Crystal & Symmetry & Functional & Remark & Result \\
\hline
NiAgRh6 & P-6m2, #187 & DFT-PBEsol & another spin order may be lower & magnetic moment 3.65 μB per formula unit \\
Li2B2S5 & Cmcm, #63 & DFT-r2SCAN & - & total magnetic moment per formula unit 0.00 Bohr magnetons \\
Al5AuTi6 & P2/m, #10 & DFT-r2SCAN & - & magnetic moment 0.00 μB per formula unit \\
LiNiMo2O8 & C2/c & PBE+U & another spin order may be lower & total spin moment 3.0 μB/formula unit \\
RuSrH8 & I-4m2, #119 & DFT-r2SCAN & - & total spin moment per formula unit 0.00 μB \\
Mn4F15 & P1, #1 & r2SCAN+U & the magnetic order is undecided & total magnetic moment 13.00 μB/formula unit \\
Pt4Si & P4/nmm, #129 & DFT-r2SCAN & - & total magnetic moment 0.00 μB/formula unit \\
TaZr2CaP4 & R-3m, #166 & DFT-PBE & - & total magnetic moment 0.00 μB per formula unit \\